r2SCAN+rVV10 run on Tl2Te2Se3 (space group C2/m, No. 12) finished: real part of the dielectric constant at a wavelength of 633 nm = 7.9, imaginary part of the dielectric function at 633 nm = 7.6
r2SCAN+SOC run on Cd2UO5 (space group C2/c), holes finished: S at carrier concentration 1e+18 cm⁻³ and T = 900 K = 781 uV/K, S at carrier concentration 1e+19 cm⁻³ and T = 900 K = 583 uV/K, S at carrier concentration 1e+20 cm⁻³ and T = 900 K = 384 uV/K, S at carrier concentration 1e+21 cm⁻³ and T = 900 K = 187 uV/K
HSE06+BSE run on SrHOF (space group P63mc), +1.5% shear strain between [1-100] and [11-20] finished: binding energy E_bind of the lowest momentum-direct exciton = 1.223 eV, energy of the lowest optically active exciton = 5.381 eV, n_BSE(589 nm) = 1.655
r2SCAN+U run on Sr4CrV3O12 (space group Cmmm) finished: modulus of rigidity = 115 GPa, modulus of elasticity in tension = 286 GPa
r2SCAN meta-GGA run on ZnGaAlSe4 (space group I-4) (remark: signs depend on the cell's orientation) finished: piezoelectric polarisation per unit strain, e14 = 0.07 C/m², piezoelectric polarisation per unit strain, e15 = 0.01 C/m², piezoelectric polarisation per unit strain, e31 = 0.01 C/m², piezoelectric polarisation per unit strain, e36 = 0.09 C/m²
rVV10 run on C10H20MgO12 (space group P-1, No. 2) finished: CBM effective mass = 2.05 mₑ
r2SCAN meta-GGA run on NbNiP2 (space group P63/mmc, No. 194) finished: interband ε2 at 3 eV = 11, interband ε2 at 5 eV = 13
r2SCAN meta-GGA run on CdMgSTe (space group Pmm2, No. 25), -2.25% biaxial strain in (100), no Poisson relaxation finished: calculated Eg = 1.50 eV
PBEsol+D3(BJ) run on Zn6NSbBi2 (space group Fm-3m, No. 225) (remark: doubtful) finished: density of states within about 0.2 eV of the Fermi energy = 0.478 states/eV per atom
r2SCAN meta-GGA run on RhPtAl2 (space group P4/mmm, No. 123) finished: η of the EFG at Rh = 0.00, Vzz at the Al nucleus = 0.24 ×10²¹ V/m², η of the EFG at Al = 0.00, magnitude of CQ(Al) = 0.843 MHz, highest Al NQR frequency = 0.253 MHz
r2SCAN meta-GGA run on Ca3Ag3Ga8 (space group Immm, No. 71) finished: volume-normalised absorption cross-section of a small spherical particle in water over 400–700 nm = 12 μm²/μm³, volume-normalised absorption cross-section of a small spherical particle in water over 700–1350 nm = 4.1 μm²/μm³
HSE06 hybrid DFT run on AlSbSe4 (space group I222, No. 23) finished: calculated min. direct gap = 2.17 eV